[Meep, on r²SCAN] Ti5FeOs2O (P4/mmm): 365 nm extinction ratio as a wire-grid polarizer = 41.0 dB, wire-grid polarizer transmittance at 365 nm = 64 %
[r²SCAN+rVV10 shifted to the HSE06 gap] VAtO5 (Cc): index of refraction for 589 nm light polarized perpendicular to the bc-plane = 2.45, nb(589 nm) = 2.78, RI at 589 nm (along c) = 2.85
[r2SCAN] ScTi2NiIr2Al3 (Amm2): ħω_p = 2.31 eV, r.m.s. Fermi speed = 2.22 ×10⁵ m/s, product of electrical resistivity ρ and carrier mean free path λ = 22.0 ×10⁻¹⁶ Ω m², minimum unscreened plasma frequency = 1.70 eV, maximum plasma frequency = 2.81 eV, resistivity scaling figure of merit ρλ for the best axis = 16.3 ×10⁻¹⁶ Ω m²
[r2SCAN] amorphous Zr0.61Si0.39 (remark: a learned potential made the glass; not converged): thermoelectric power (TEP) at 300 K = 0.1 μV K⁻¹
[r²SCAN+rVV10] Cs2Te3 (Cmc21): enthalpy of formation = -0.92 eV per atom
[r2SCAN] YNi4B2 (P42/mnm): cell volume per atom = 10.9 Å³ per atom
[r2SCAN] Sr5InGe2 (I4/mcm), (101) surface, ending in half a plane of In over Sr: E_vac − EF = 2.89 eV
[r²SCAN + SOC] samarium fluoride (Pnma), mobile electrons: max. power factor/τ (T = 300 K) = 17 ×10¹⁰ W/(m K² s), max. power factor/τ (T = 600 K) = 28 ×10¹⁰ W/(m K² s), max. power factor/τ (T = 900 K) = 31 ×10¹⁰ W/(m K² s)
[r²SCAN+rVV10] TiSi2 (010) (Cmcm) covered by body-centered cubic W (100): shortest interfacial contact distance = 2.45 Å
[r2SCAN] Ti2Fe3Ir (P63/mmc): imaginary part of the interband dielectric function at 0.5 eV = 92, imaginary part of the interband dielectric function at 0.75 eV = 64, imaginary part of the interband dielectric function at 1 eV = 38, imaginary part of the interband dielectric function at 1.25 eV = 37, imaginary part of the interband dielectric function at 1.5 eV = 36, imaginary part of the interband dielectric function at 2 eV = 27
[r2SCAN] AuGaAl (P4/nmm): volume-specific absorption cross-section σ_abs/V of a small sphere in H₂O (400–700 nm) = 17 μm²/μm³, volume-specific absorption cross-section σ_abs/V of a small sphere in H₂O (700–1350 nm) = 3.7 μm²/μm³
[r2SCAN] La2Mg3Ag (Pmm2): imaginary part of the interband dielectric function at 0.5 eV = 77, imaginary part of the interband dielectric function at 0.75 eV = 71, imaginary part of the interband dielectric function at 1 eV = 50, imaginary part of the interband dielectric function at 1.25 eV = 35, imaginary part of the interband dielectric function at 1.5 eV = 31, imaginary part of the interband dielectric function at 2 eV = 17
[MGGAC] Li2LaYSe4 (P2/m): computed Eg (direct) = 2.430 eV
[r2SCAN] SrAg2Au10 (Fmmm): ρλ product along the least favorable axis = 20.7 ×10⁻¹⁶ Ω m²
[SCAN] WV3O8 (P2/m), [010], [001] shear strain component = +2.4%: electronic density of states near the Fermi level (within about 0.4 eV) = 0.355 states/eV per atom, spin polarisation in the vicinity of the Fermi level = 88.65 %, maximum site-projected spin moment = 1.403 μB
[r²SCAN+rVV10] CaAsSe3 (P1): cell volume per atom = 26.3 Å³ per atom
[r²SCAN+rVV10 with HSE06 band edges] vertical ZrNBr/BiClTe heterostructure of monolayers (remark: this method failed a lab check: barrier for holes): valence band offset Ev(bottom layer) − Ev(top layer) = 1.063 eV
[r²SCAN+rVV10] FrZnBr3 (C2/m): Fr-site Vzz = 7.84 ×10²¹ V/m², asymmetry parameter of the electric field gradient at Fr = 0.53, Zn-site Vzz = 3.53 ×10²¹ V/m², asymmetry parameter of the electric field gradient at Zn = 0.81, Zn quadrupolar coupling magnitude = 10.4 MHz, highest pure quadrupole resonance frequency of zinc = 2.84 MHz
[PBEsol] Ca2Cu2AsSb (P-6m2), -2.4% biaxial strain in the (10-10) plane: softest optical mode frequency at q = 0 (negative if unstable) = 38.21 cm^-1
[r²SCAN+U] Ba6Co11Ga2O26 (P-3m1): hull distance = 18 meV atom⁻¹, ρ_calc = 6.38 g cm⁻³
[r2SCAN] FeRuSi (Cmcm): cell volume per atom = 12.4 Å³ per atom
[PBEsol] Pb2SnHgTe4 (R-3m): cell volume per atom = 31.2 Å³ per atom
[r²SCAN with HSE06 band edges] Ta2FePtSn2 (I-42d), Fe monovacancy (V_Fe) (remark: further charges may be stable): number of unpaired electrons in the +2 charge state = 0.00, number of unpaired electrons in the +1 charge state = 1, number of unpaired electrons in the -1 charge state = 1
[r2SCAN] ordered Hg0.5Cd0.5O (R-3m): enthalpy of formation = -0.85 eV per atom